Computed values

La2Ir3Pd2B4 (Fmmm, orthorhombic); DFT-r2SCAN; elastic tensor component C44 79.7 GPa; elastic tensor component C55 71.0 GPa; elastic tensor component C66 58.4 GPa
Zr4C2SbP (P-6m2, hexagonal); DFT-r2SCAN; elastic tensor component C11 220 GPa; elastic tensor component C12 129 GPa; elastic tensor component C13 109 GPa; elastic tensor component C33 285 GPa; elastic tensor component C44 116 GPa
Sr4Ir3C5 (C2/m, monoclinic); DFT-r2SCAN; elastic tensor component C11 120 GPa; elastic tensor component C12 40.4 GPa; elastic tensor component C13 90.6 GPa; elastic tensor component C22 183 GPa; elastic tensor component C23 47.0 GPa; elastic tensor component C33 105 GPa
Ca2Au2Zn3 (C2/m, monoclinic); DFT-r2SCAN; elastic tensor component C44 41.4 GPa; elastic tensor component C55 21.4 GPa; elastic tensor component C66 24.1 GPa; elastic tensor component C15 2.3 GPa; elastic tensor component C25 -2.5 GPa; elastic tensor component C35 8.4 GPa
Y4Te3Se2S2 (C2/m, monoclinic); r2SCAN+rVV10; elastic tensor component C11 99.6 GPa; elastic tensor component C12 38.6 GPa; elastic tensor component C13 35.7 GPa; elastic tensor component C22 85.4 GPa; elastic tensor component C23 32.0 GPa; elastic tensor component C33 83.8 GPa
Ho3Rh3Ga8 (Immm, orthorhombic); DFT-r2SCAN; elastic tensor component C44 51.7 GPa; elastic tensor component C55 76.3 GPa; elastic tensor component C66 55.7 GPa
AgAuF4 (silver tetrafluoroaurate) (Fddd, orthorhombic); DFT-r2SCAN; elastic tensor component C11 118 GPa; elastic tensor component C12 33.8 GPa; elastic tensor component C13 29.8 GPa; elastic tensor component C22 41.1 GPa; elastic tensor component C23 22.8 GPa; elastic tensor component C33 46.7 GPa
Cs2Se (Pnma); r2SCAN+rVV10; elastic tensor component C11 13.5 GPa; elastic tensor component C12 12.9 GPa; elastic tensor component C13 10.2 GPa; elastic tensor component C22 24.4 GPa; elastic tensor component C23 13.6 GPa; elastic tensor component C33 27.4 GPa
V2CoPt6 (Fmmm); DFT-r2SCAN; elastic tensor component C11 331 GPa; elastic tensor component C12 172 GPa; elastic tensor component C13 208 GPa; elastic tensor component C22 342 GPa; elastic tensor component C23 171 GPa; elastic tensor component C33 335 GPa
MnFe2Ti3(PO4)6 (P1, triclinic); r2SCAN+U; elastic tensor component C44 53.7 GPa; elastic tensor component C55 48.0 GPa; elastic tensor component C66 50.5 GPa; elastic tensor component C14 4.1 GPa; elastic tensor component C15 -1.1 GPa; elastic tensor component C16 -2.3 GPa
Pt2O2F3 (C2/c); DFT-r2SCAN; elastic tensor component C44 79.4 GPa; elastic tensor component C55 24.1 GPa; elastic tensor component C66 39.3 GPa; elastic tensor component C15 12.9 GPa; elastic tensor component C25 2.6 GPa; elastic tensor component C35 -2.5 GPa
DyPd2Ga (Pnma, orthorhombic); DFT-r2SCAN; elastic tensor component C11 137 GPa; elastic tensor component C12 117 GPa; elastic tensor component C13 96.6 GPa; elastic tensor component C22 199 GPa; elastic tensor component C23 88.4 GPa; elastic tensor component C33 158 GPa
ScAg2Au8 (C2/m, monoclinic); DFT-r2SCAN; elastic tensor component C11 181 GPa; elastic tensor component C12 121 GPa; elastic tensor component C13 103 GPa; elastic tensor component C22 167 GPa; elastic tensor component C23 124 GPa; elastic tensor component C33 187 GPa
C12H36AgBiI12N4 (P-1); r2SCAN+rVV10; elastic tensor component C24 0.0 GPa; elastic tensor component C25 0.9 GPa; elastic tensor component C26 0.3 GPa; elastic tensor component C34 -1.5 GPa; elastic tensor component C35 0.2 GPa; elastic tensor component C36 -0.5 GPa
WNiPt2 (Pmmm, orthorhombic); DFT-r2SCAN; elastic tensor component C11 532 GPa; elastic tensor component C12 218 GPa; elastic tensor component C13 118 GPa; elastic tensor component C22 439 GPa; elastic tensor component C23 212 GPa; elastic tensor component C33 553 GPa
TiTa2C2 (C2/c); DFT-r2SCAN; elastic tensor component C44 128 GPa; elastic tensor component C55 128 GPa; elastic tensor component C66 94.5 GPa; elastic tensor component C15 17.2 GPa; elastic tensor component C25 -45.3 GPa; elastic tensor component C35 23.4 GPa
Y3CoNi2 (P4/mmm, tetragonal); DFT-r2SCAN; elastic tensor component C11 160 GPa; elastic tensor component C12 47.8 GPa; elastic tensor component C13 44.1 GPa; elastic tensor component C33 165 GPa; elastic tensor component C44 36.2 GPa; elastic tensor component C66 39.6 GPa
SbS8Cl3 (P-1, triclinic); r2SCAN+rVV10; elastic tensor component C11 20.1 GPa; elastic tensor component C12 6.3 GPa; elastic tensor component C13 8.6 GPa; elastic tensor component C22 18.1 GPa; elastic tensor component C23 5.5 GPa; elastic tensor component C33 19.2 GPa
TlCrF4 (C2/c, monoclinic); r2SCAN+U; elastic tensor component C44 54.5 GPa; elastic tensor component C55 15.2 GPa; elastic tensor component C66 25.9 GPa; elastic tensor component C15 15.4 GPa; elastic tensor component C25 -5.6 GPa; elastic tensor component C35 -9.4 GPa
ScS (P63/mmc); DFT-r2SCAN; elastic tensor component C11 171 GPa; elastic tensor component C12 70.1 GPa; elastic tensor component C13 73.4 GPa; elastic tensor component C33 194 GPa; elastic tensor component C44 89.9 GPa
Mg4TiRh5 (P4/mmm); DFT-r2SCAN; elastic tensor component C11 231 GPa; elastic tensor component C12 106 GPa; elastic tensor component C13 97.8 GPa; elastic tensor component C33 208 GPa; elastic tensor component C44 76.5 GPa; elastic tensor component C66 82.7 GPa
Cs2TeI6 (Fm-3m); r2SCAN+rVV10; elastic tensor component C11 20.7 GPa; elastic tensor component C12 10.7 GPa; elastic tensor component C44 9.7 GPa
Ag2AsTeS4 (P1, triclinic); r2SCAN+rVV10; elastic tensor component C11 32.6 GPa; elastic tensor component C12 27.2 GPa; elastic tensor component C13 26.3 GPa; elastic tensor component C22 37.5 GPa; elastic tensor component C23 19.4 GPa; elastic tensor component C33 58.6 GPa
Y7Ni2S2 (Imm2, orthorhombic); DFT-r2SCAN; elastic tensor component C44 27.2 GPa; elastic tensor component C55 40.9 GPa; elastic tensor component C66 41.4 GPa
ZrNiRhAu (Pmmm, orthorhombic); DFT-r2SCAN; elastic tensor component C11 284 GPa; elastic tensor component C12 154 GPa; elastic tensor component C13 153 GPa; elastic tensor component C22 295 GPa; elastic tensor component C23 146 GPa; elastic tensor component C33 284 GPa
La3NiAl2O9 (P321, trigonal); r2SCAN+U; elastic tensor component C11 317 GPa; elastic tensor component C13 113 GPa; elastic tensor component C33 361 GPa; elastic tensor component C44 111 GPa
Ge2Sb2Se5 (P-3m1, trigonal); r2SCAN+rVV10; elastic tensor component C11 103 GPa; elastic tensor component C12 25.5 GPa; elastic tensor component C13 22.7 GPa; elastic tensor component C33 49.8 GPa; elastic tensor component C44 25.1 GPa; elastic tensor component C14 -10.7 GPa
CaNi4Sn12 (Im-3, cubic); DFT-r2SCAN; elastic tensor component C11 135 GPa; elastic tensor component C12 46.8 GPa; elastic tensor component C44 12.8 GPa
W2Co5Rh (Amm2, orthorhombic); DFT-r2SCAN; elastic tensor component C44 140 GPa; elastic tensor component C55 111 GPa; elastic tensor component C66 114 GPa
Mg2InSbO6 (R3); DFT-r2SCAN; elastic tensor component C11 296 GPa; elastic tensor component C12 121 GPa; elastic tensor component C13 100 GPa; elastic tensor component C33 271 GPa; elastic tensor component C44 86.6 GPa; elastic tensor component C14 6.9 GPa
Pd6PtIn (C2/m); DFT-r2SCAN; elastic tensor component C44 70.0 GPa; elastic tensor component C55 42.3 GPa; elastic tensor component C66 83.7 GPa; elastic tensor component C15 -26.0 GPa; elastic tensor component C25 5.9 GPa; elastic tensor component C35 25.7 GPa
K2ReOCl5 (potassium oxopentachlororhenate(V)) (Pnma, orthorhombic); r2SCAN+rVV10; elastic tensor component C44 12.4 GPa; elastic tensor component C55 8.0 GPa; elastic tensor component C66 13.1 GPa